## cubic AgNiP (F-43m)
WC results
volume of the unit cell: 176.3 Å³
number of formula units Z: 4